{"formula": "Ca3Mg3N4", "sg": "C2", "xc": "r2SCAN+D4", "remark": "doubtful: the cell and its end members may not have kept one structure", "ΔH_mix relative to Ca3N2 (R-3c) and Mg3N2 (R-3c) [meV atom⁻¹]": 79.25}